With r2SCAN+SOC, we obtain for electrons in CaTi2O4-type magnesium aluminate a largest ratio of power factor to scattering time at 300 K of 2.6 ×10¹⁰ W/(m K² s), a largest ratio of power factor to scattering time at 600 K of 7.2 ×10¹⁰ W/(m K² s) and a largest ratio of power factor to scattering time at 900 K of 13 ×10¹⁰ W/(m K² s).
Calculations on Ir2Ti2La (001) (I4/mmm, tetragonal) (top layer half a plane of La, then Ir) with r2SCAN meta-GGA yield a surface energy σ of 1.65 J/m².
With r2SCAN meta-GGA, we obtain for Hg3K6Rb2O (C2/m, monoclinic) a zz component of the Rb electric-field-gradient tensor in its principal axis system of 1.73 ×10²¹ V/m², an asymmetry parameter of the electric field gradient at Rb of 0.46, a magnitude of the Rb quadrupole coupling constant of 5.60 MHz, a Rb NQR frequency ν_NQR (highest line) of 2.90 MHz, a zz component of the O electric-field-gradient tensor in its principal axis system of -0.14 ×10²¹ V/m² and an asymmetry parameter of the electric field gradient at O of 0.65.
With r2SCAN meta-GGA, we obtain for Sc8C3N (R-3m, rhombohedral) a λ_dip (reflectance) of 400 nm and a reflectivity at the dip of 26 %.
With r2SCAN meta-GGA, we obtain for SnBaTeO6 (P312, trigonal) (remark: signs depend on the cell's orientation) a piezoelectric constant d14 of 1.3 pC/N and a piezoelectric constant d22 of 1.9 pC/N.
With r2SCAN+rVV10, we obtain for NiSr3Ba (Pmn21, orthorhombic) a net magnetization of 0.07 μB per atom.
Calculations on BiLuRa2O6 (Fm-3m, cubic) with r2SCAN meta-GGA yield an electron effective mass m_n* (density of states) of 0.30 m_0, an effective density of states for electrons at T = 300 K of 4.2e+18 cm⁻³, a splitting between the lowest and second-lowest conduction bands of 3.66 eV, an effective mass of holes of 1.3 m_0, a hole DOS effective mass of 13 m_0 and a hole effective density of states (Nv) at 300 K of 1.1e+21 cm⁻³.
With r2SCAN+rVV10, we obtain for C24H22CoN8O4S2 (P-1, triclinic) a shortest O–H bond length of 0.97 angstrom, a shortest N–H bond length of 1.02 angstrom, a shortest C–H bond length of 1.08 angstrom, a shortest C–N bond length of 1.17 angstrom, a shortest C–O bond length of 1.22 angstrom and a shortest C–C bond length of 1.38 angstrom.
Calculations on Pb5Pd2Te2 (0001) (R-3m, rhombohedral) with r2SCAN+rVV10 yield a surface energy σ of 0.55 J/m².
Calculations on Ti3Hf (P4/mmm, tetragonal) with optB88-vdW yield a volume per atom of 18.4 Å3/atom.
Calculations on the tetragonal zirconium silicon sulfide (001)/413 MAX phase AlTi4N3 (0001) interface with r2SCAN+rVV10 yield a work of interfacial separation of 3.16 J/m², a shortest interatomic distance across the interface of 2.43 angstrom and a contact potential difference Φ(ZrSiS) − Φ(AlTi4N3) of -0.01 eV.
Calculations on TlAcP2O8 (R-3, rhombohedral) with r2SCAN meta-GGA yield an energy above the convex hull of 32 meV per atom, a cohesive energy of the solid of 5.44 eV/atom, a volumetric mass density of 6.83 g/cm³ and a formation enthalpy with spin-orbit coupling of -2.504 eV/atom.
With r2SCAN+U, we obtain for LiTlCe2Br8 (P2/m) an energy above the convex hull of 72 meV per atom and a volumetric mass density of 4.31 g/cm³.
Calculations on mixed-valence perovskite AuCsBr3 with r2SCAN+rVV10 yield an energy above the convex hull of 0.0 meV per atom, a cohesive energy of the solid of 2.83 eV/atom, a volumetric mass density of 5.70 g/cm³ and a formation enthalpy with spin-orbit coupling of -1.021 eV/atom.
Calculations on Hf5C4O (C2/m, monoclinic) with anisotropic Eliashberg theory in r2SCAN yield an anisotropic Eliashberg T_c (r2SCAN) of 1.3 K.
Calculations on TiTa2Si2C5 (P3m1, trigonal) ((11-20) biaxial strain, ε = -4.5%) with DFT (PBEsol) yield a theoretical band gap of 0.00 eV.